EuB8O15H4 (P21) by r²SCAN → electron occupation of the 2p subshell per boron atom 0.9, centre of gravity of the occupied B 2p states with respect to the top of the valence band -9.57 eV, electron occupation of the 2p subshell per oxygen atom 4.2, centre of gravity of the occupied O 2p states with respect to the top of the valence band -7.64 eV
Ba2PbSi2O10S (Pnma) by r²SCAN → electron occupation of the 3p subshell per silicon atom 0.9, centre of gravity of the occupied Si 3p states with respect to the top of the valence band -4.62 eV, electron occupation of the 3p subshell per sulfur atom 1.2, centre of gravity of the occupied S 3p states with respect to the top of the valence band -6.43 eV, electron occupation of the 2p subshell per oxygen atom 5.1, centre of gravity of the occupied O 2p states with respect to the top of the valence band -2.86 eV
ZnLa3 (Immm) by r²SCAN → electron occupation of the 5d subshell per lanthanum atom 2.4, EF-referenced center of mass of the occupied La 5d partial DOS -1.00 eV, electron occupation of the 4f subshell per lanthanum atom 0.1, EF-referenced center of mass of the occupied La 4f partial DOS -0.67 eV, electron occupation of the 3d subshell per zinc atom 9.9, EF-referenced center of mass of the occupied Zn 3d partial DOS -7.09 eV
Sr8SnBi5 (I-4) by r2SCAN+rVV10 → electron occupation of the 6p subshell per bismuth atom 4.8, EF-referenced center of mass of the occupied Bi 6p partial DOS -1.20 eV
BiLiRb2Cl6 (Fm-3m) by r2SCAN+rVV10 → electron occupation of the 4p subshell per rubidium atom 6.0, centre of gravity of the occupied Rb 4p states with respect to the top of the valence band -9.30 eV, electron occupation of the 6s subshell per bismuth atom 2.0, centre of gravity of the occupied Bi 6s states with respect to the top of the valence band -8.76 eV, electron occupation of the 6p subshell per bismuth atom 1.8, electron occupation of the 3p subshell per chlorine atom 5.6
InCu10La (Pmmm) by r²SCAN → electron occupation of the 5d subshell per lanthanum atom 2.5, EF-referenced center of mass of the occupied La 5d partial DOS -3.01 eV, electron occupation of the 4f subshell per lanthanum atom 0.2, EF-referenced center of mass of the occupied La 4f partial DOS -2.35 eV, electron occupation of the 3d subshell per copper atom 9.8, EF-referenced center of mass of the occupied Cu 3d partial DOS -3.21 eV
HfY2K3S6 (C2/m) by r²SCAN → electron occupation of the 3p subshell per potassium atom 6.0, EF-referenced center of mass of the occupied K 3p partial DOS -15.70 eV, electron occupation of the 4d subshell per yttrium atom 1.8, electron occupation of the 5d subshell per hafnium atom 2.6, electron occupation of the 3p subshell per sulfur atom 4.9, EF-referenced center of mass of the occupied S 3p partial DOS -4.47 eV
IrSrGe2 (Cmcm) by r²SCAN → electron occupation of the 5d subshell per iridium atom 8.2, EF-referenced center of mass of the occupied Ir 5d partial DOS -2.85 eV, electron occupation of the 4s subshell per germanium atom 1.5, EF-referenced center of mass of the occupied Ge 4s partial DOS -8.86 eV, electron occupation of the 4p subshell per germanium atom 3.0, EF-referenced center of mass of the occupied Ge 4p partial DOS -3.17 eV
Ni3La (R-3m) by r²SCAN → electron occupation of the 5d subshell per lanthanum atom 2.6, EF-referenced center of mass of the occupied La 5d partial DOS -2.84 eV, electron occupation of the 4f subshell per lanthanum atom 0.3, EF-referenced center of mass of the occupied La 4f partial DOS -1.88 eV, electron occupation of the 3d subshell per nickel atom 8.9, EF-referenced center of mass of the occupied Ni 3d partial DOS -1.85 eV
Mo3AlB4 (Pmmm) by r²SCAN → electron occupation of the 4d subshell per molybdenum atom 5.3, EF-referenced center of mass of the occupied Mo 4d partial DOS -3.76 eV, electron occupation of the 3p subshell per aluminum atom 1.9, EF-referenced center of mass of the occupied Al 3p partial DOS -4.42 eV, electron occupation of the 2p subshell per boron atom 2.4, EF-referenced center of mass of the occupied B 2p partial DOS -6.18 eV
PdNaKH4 (I-4m2) by r²SCAN → electron occupation of the 3p subshell per potassium atom 6.0, centre of gravity of the occupied K 3p states with respect to the top of the valence band -12.16 eV, electron occupation of the 4d subshell per palladium atom 9.3, centre of gravity of the occupied Pd 4d states with respect to the top of the valence band -1.28 eV, electron occupation of the 1s subshell per hydrogen atom 1.3, centre of gravity of the occupied H 1s states with respect to the top of the valence band -1.86 eV
Bi4Ba7O (C2/m) by r2SCAN+rVV10 → electron occupation of the 5p subshell per barium atom 5.9, centre of gravity of the occupied Ba 5p states with respect to the top of the valence band -13.51 eV, electron occupation of the 6s subshell per bismuth atom 1.8, centre of gravity of the occupied Bi 6s states with respect to the top of the valence band -9.37 eV, electron occupation of the 6p subshell per bismuth atom 4.8, centre of gravity of the occupied Bi 6p states with respect to the top of the valence band -0.87 eV
OsK2O2Br4 (I4/mmm) by r2SCAN+rVV10 → electron occupation of the 3p subshell per potassium atom 6.0, centre of gravity of the occupied K 3p states with respect to the top of the valence band -12.40 eV, electron occupation of the 5d subshell per osmium atom 5.6, centre of gravity of the occupied Os 5d states with respect to the top of the valence band -4.00 eV, electron occupation of the 2p subshell per oxygen atom 4.6, centre of gravity of the occupied O 2p states with respect to the top of the valence band -3.16 eV
AgPd12La4 (Im-3m) by r²SCAN → electron occupation of the 5d subshell per lanthanum atom 2.0, EF-referenced center of mass of the occupied La 5d partial DOS -2.99 eV, electron occupation of the 4f subshell per lanthanum atom 0.2, EF-referenced center of mass of the occupied La 4f partial DOS -2.51 eV, electron occupation of the 4d subshell per palladium atom 9.3, EF-referenced center of mass of the occupied Pd 4d partial DOS -2.88 eV
Mn5As4 (Cmc21) by r²SCAN → electron occupation of the 3d subshell per manganese atom 5.5, EF-referenced center of mass of the occupied Mn 3d partial DOS -3.26 eV, electron occupation of the 4s subshell per arsenic atom 1.7, EF-referenced center of mass of the occupied As 4s partial DOS -11.40 eV, electron occupation of the 4p subshell per arsenic atom 4.2, EF-referenced center of mass of the occupied As 4p partial DOS -3.46 eV
Cu5Ge (R32) by r²SCAN → electron occupation of the 3d subshell per copper atom 9.8, EF-referenced center of mass of the occupied Cu 3d partial DOS -3.32 eV, electron occupation of the 4s subshell per germanium atom 1.6, EF-referenced center of mass of the occupied Ge 4s partial DOS -9.36 eV, electron occupation of the 4p subshell per germanium atom 3.4, EF-referenced center of mass of the occupied Ge 4p partial DOS -4.59 eV
IrSrSb (C2/m) by r2SCAN+rVV10 → electron occupation of the 5d subshell per iridium atom 8.4, EF-referenced center of mass of the occupied Ir 5d partial DOS -2.43 eV, electron occupation of the 5s subshell per antimony atom 1.7, EF-referenced center of mass of the occupied Sb 5s partial DOS -9.84 eV, electron occupation of the 5p subshell per antimony atom 3.8, EF-referenced center of mass of the occupied Sb 5p partial DOS -3.33 eV
IrRuZrY (P4mm) by r²SCAN → electron occupation of the 4d subshell per yttrium atom 2.1, EF-referenced center of mass of the occupied Y 4d partial DOS -2.66 eV, electron occupation of the 4d subshell per zirconium atom 2.8, EF-referenced center of mass of the occupied Zr 4d partial DOS -3.11 eV, electron occupation of the 4d subshell per ruthenium atom 7.4, EF-referenced center of mass of the occupied Ru 4d partial DOS -2.30 eV
TaY2EuO7 (Cmcm) by r²SCAN → electron occupation of the 5d subshell per europium atom 1.1, centre of gravity of the occupied Eu 5d states with respect to the top of the valence band -2.78 eV, electron occupation of the 4f subshell per europium atom 6.2, centre of gravity of the occupied Eu 4f states with respect to the top of the valence band -0.95 eV, electron occupation of the 4d subshell per yttrium atom 1.1, centre of gravity of the occupied Y 4d states with respect to the top of the valence band -2.99 eV
C4H6N2O7SSr (P-1) by r2SCAN+rVV10 → electron occupation of the 2p subshell per carbon atom 2.2, centre of gravity of the occupied C 2p states with respect to the top of the valence band -5.68 eV, electron occupation of the 2p subshell per oxygen atom 4.9, centre of gravity of the occupied O 2p states with respect to the top of the valence band -2.99 eV, electron occupation of the 2p subshell per nitrogen atom 3.6, centre of gravity of the occupied N 2p states with respect to the top of the valence band -3.60 eV
IrBiP (P21/c) by r²SCAN → electron occupation of the 5d subshell per iridium atom 7.9, centre of gravity of the occupied Ir 5d states with respect to the top of the valence band -3.53 eV, electron occupation of the 6s subshell per bismuth atom 1.8, centre of gravity of the occupied Bi 6s states with respect to the top of the valence band -11.14 eV, electron occupation of the 6p subshell per bismuth atom 3.1, centre of gravity of the occupied Bi 6p states with respect to the top of the valence band -3.40 eV
TmSeO3Cl (Pnma) by r²SCAN → electron occupation of the 5d subshell per thulium atom 1.2, centre of gravity of the occupied Tm 5d states with respect to the top of the valence band -2.73 eV, electron occupation of the 4p subshell per selenium atom 2.1, centre of gravity of the occupied Se 4p states with respect to the top of the valence band -4.59 eV, electron occupation of the 3p subshell per chlorine atom 5.5, centre of gravity of the occupied Cl 3p states with respect to the top of the valence band -1.16 eV
CuAgLa2O2S2 (P-4m2) by r²SCAN → electron occupation of the 3d subshell per copper atom 9.8, centre of gravity of the occupied Cu 3d states with respect to the top of the valence band -1.48 eV, electron occupation of the 2p subshell per oxygen atom 4.7, centre of gravity of the occupied O 2p states with respect to the top of the valence band -3.08 eV, electron occupation of the 3p subshell per sulfur atom 4.9, centre of gravity of the occupied S 3p states with respect to the top of the valence band -3.10 eV
Ir9FeTa2 (P4/mmm) by r²SCAN → electron occupation of the 5d subshell per tantalum atom 3.9, EF-referenced center of mass of the occupied Ta 5d partial DOS -3.80 eV, electron occupation of the 3d subshell per iron atom 6.4, EF-referenced center of mass of the occupied Fe 3d partial DOS -3.78 eV, electron occupation of the 5d subshell per iridium atom 7.9, EF-referenced center of mass of the occupied Ir 5d partial DOS -3.51 eV
C28H40B2N8Ni (P-1) by r2SCAN+rVV10 → electron occupation of the 2p subshell per nitrogen atom 3.3, centre of gravity of the occupied N 2p states with respect to the top of the valence band -5.75 eV, electron occupation of the 1s subshell per hydrogen atom 0.7, centre of gravity of the occupied H 1s states with respect to the top of the valence band -5.56 eV, electron occupation of the 3d subshell per nickel atom 8.5, centre of gravity of the occupied Ni 3d states with respect to the top of the valence band -1.23 eV
In3Ir2TiHf2 (Amm2) by r²SCAN → electron occupation of the 5s subshell per indium atom 1.1, EF-referenced center of mass of the occupied In 5s partial DOS -6.47 eV, electron occupation of the 5p subshell per indium atom 2.3, EF-referenced center of mass of the occupied In 5p partial DOS -3.48 eV
Ga3Nb4Sc2C3 (C2/c) by r²SCAN → electron occupation of the 3d subshell per scandium atom 1.8, EF-referenced center of mass of the occupied Sc 3d partial DOS -2.45 eV, electron occupation of the 4d subshell per niobium atom 4.1, EF-referenced center of mass of the occupied Nb 4d partial DOS -3.17 eV, electron occupation of the 4s subshell per gallium atom 1.1, EF-referenced center of mass of the occupied Ga 4s partial DOS -6.62 eV
Zn9Cu3Ba (C2/m) by r²SCAN → electron occupation of the 5p subshell per barium atom 6.0, EF-referenced center of mass of the occupied Ba 5p partial DOS -13.13 eV, electron occupation of the 3d subshell per copper atom 9.8, EF-referenced center of mass of the occupied Cu 3d partial DOS -3.22 eV, electron occupation of the 3d subshell per zinc atom 10, EF-referenced center of mass of the occupied Zn 3d partial DOS -7.57 eV
Y2CaSrSe4 (P2/m) by r2SCAN+rVV10 → electron occupation of the 4d subshell per yttrium atom 2.1, electron occupation of the 4p subshell per selenium atom 5.0, EF-referenced center of mass of the occupied Se 4p partial DOS -4.79 eV
Bi2PtSr (Cmcm) by r2SCAN+rVV10 → electron occupation of the 5d subshell per platinum atom 9.1, EF-referenced center of mass of the occupied Pt 5d partial DOS -3.46 eV, electron occupation of the 6s subshell per bismuth atom 1.8, EF-referenced center of mass of the occupied Bi 6s partial DOS -11.32 eV, electron occupation of the 6p subshell per bismuth atom 3.7, EF-referenced center of mass of the occupied Bi 6p partial DOS -3.17 eV
Y3Al2Ge2 (Immm) by r²SCAN → electron occupation of the 4d subshell per yttrium atom 2.1, EF-referenced center of mass of the occupied Y 4d partial DOS -1.87 eV, electron occupation of the 3p subshell per aluminum atom 2.2, EF-referenced center of mass of the occupied Al 3p partial DOS -3.02 eV, electron occupation of the 4s subshell per germanium atom 1.3, EF-referenced center of mass of the occupied Ge 4s partial DOS -8.94 eV
SnHf4GeN2 (P-6m2) by r²SCAN → electron occupation of the 4s subshell per germanium atom 1.4, EF-referenced center of mass of the occupied Ge 4s partial DOS -9.19 eV, electron occupation of the 4p subshell per germanium atom 2.8, EF-referenced center of mass of the occupied Ge 4p partial DOS -3.43 eV, electron occupation of the 2p subshell per nitrogen atom 4.0, EF-referenced center of mass of the occupied N 2p partial DOS -6.11 eV